We ran r2SCAN with HSE06 band edges on a Zn-on-Sn antisite defect in ilmenite-type ZnSnO3 and found that its zero phonon line (hole capture at charge -2) is 1.79 eV, its relaxation energy (hole capture at charge -2) is 0.41 eV, its mean phonon energy (hole capture at charge -2) is 44 meV, its lower bound on the Huang Rhys factor (hole capture at charge -2) is 9.4 and its emission peak if radiative (hole capture at charge -2) is 1.38 eV.
When an Y-for-Ta substitution in B-Ta2O5 is calculated with HSE06 (remark: further charges may be stable), the zero phonon line (electron capture at charge -1) is 3.51 eV, the relaxation energy (electron capture at charge -1) is 1.68 eV, the mean phonon energy (electron capture at charge -1) is 52 meV, the lower bound on the Huang Rhys factor (electron capture at charge -1) is 32.4, the classical barrier to nonradiative capture (electron capture at charge -1) is 0.50 eV and the emission peak if radiative (electron capture at charge -1) is 1.83 eV.
When a Zr-for-Bi substitution in BiI3 (space group P-31m, No. 162) is calculated with r2SCAN+rVV10 with HSE06 band edges, the zero phonon line (hole capture at charge 0) is 1.92 eV, the relaxation energy (hole capture at charge 0) is 0.27 eV, the mean phonon energy (hole capture at charge 0) is 14 meV, the lower bound on the Huang Rhys factor (hole capture at charge 0) is 19.0, the classical barrier to nonradiative capture (hole capture at charge 0) is 2.48 eV and the emission peak if radiative (hole capture at charge 0) is 1.65 eV.
We ran r2SCAN with HSE06 band edges on a F-on-O antisite defect in Ba2Y(CO3)2F3 (space group Pbcn, No. 60) (8d site (0.09, 0.48, 0.89)) (remark: further charges may be stable) and found that its zero phonon line (hole capture at charge -1) is 3.87 eV, its relaxation energy (hole capture at charge -1) is 1.79 eV, its mean phonon energy (hole capture at charge -1) is 97 meV, its classical barrier to nonradiative capture (hole capture at charge -1) is 0.61 eV, its emission peak if radiative (hole capture at charge -1) is 2.08 eV and its emission width at 300 K (hole capture at charge -1) is 1.00 eV.